DFT results

| Compound | Symmetry | Theory | Result |
|---|---|---|---|
| CsRbNiH4 | I-4m2 | B1WC | calculated band gap 2.7 eV |
| TlCdVBr6 | C2 | HSE06 | calculated least direct gap 2.22 eV; calculated band gap with spin-orbit coupling 2.03 eV |